Calculated properties

1. monoclinic K2InPuCl6 (space group P21/c): r2SCAN+rVV10 Pu–Cl nearest-neighbor distance 2.71 Å, In–Cl nearest-neighbor distance 3.08 Å, K–Cl nearest-neighbor distance 3.10 Å
2. Li2TiF6 (space group P42/mnm), at 9 GPa: G0W0+BSE binding energy Eb of the lowest-energy direct exciton 2.918 eV, EX (lowest bright state) 7.332 eV, n at 589 nm including e–h interaction 1.551
3. trigonal Na2RhF6 (space group P-31m): DFT-HSE06 computed Eg^dir 2.35 eV
4. tetragonal ScAsS (space group P4/nmm), neutral S monovacancy, vs. pure elements, 48 atoms/cell: DFT-r2SCAN (remark: doubtful) ΔEf 3.71 eV